## Ca5Cu2N4 (P4/ncc)
r2SCAN meta-GGA results
first-neighbor distance r(Cu–N): 1.85 Å
first-neighbor distance r(Ca–N): 2.37 Å

## monoclinic ZrO2, hafnium atom occupying a zirconium lattice site next to an oxygen monovacancy (Hf_Zr–V_O)
r2SCAN meta-GGA results
transition level ε(2+/+) measured from the VBM: 2.93 eV
transition level ε(+/0) measured from the VBM: 3.32 eV
transition level ε(0/-) measured from the VBM: 4.16 eV

## Tl2Ni(SeO4)2·6H2O (P21/c)
r²SCAN+U results
electron effective mass: 1.10 m_e

## La4ScZn5 (P4/mmm)
r2SCAN meta-GGA results
plasma energy: 3.19 eV
Fermi-surface rms average of vF: 3.09 ×10⁵ m/s
resistivity–mean free path product (ρλ): 18.1 ×10⁻¹⁶ Ω m²
min. plasma freq.: 1.68 eV
ωp,max: 3.73 eV
resistivity × MFP along the best axis: 13.7 ×10⁻¹⁶ Ω m²

## Ag3BeF5 (I4/mcm)
HSE06 hybrid DFT results
calculated lowest direct bandgap: 2.72 eV
calculated band gap including spin-orbit coupling: 2.57 eV
calculated Eg^dir (with SOC): 2.57 eV

## LaPd6As4 (P-6m2)
r2SCAN meta-GGA results
first-neighbor distance r(Pd–As): 2.48 Å
first-neighbor distance r(La–As): 3.16 Å

## BaBiTaO6 (P-31c)
HSE06 hybrid DFT results
calculated lowest direct bandgap: 3.00 eV
calculated band gap including spin-orbit coupling: 2.99 eV
calculated Eg^dir (with SOC): 3.02 eV

## AuCu3-type UIr3
r2SCAN meta-GGA results
electronic density of states at the Fermi level N(EF): 0.97 per eV per atom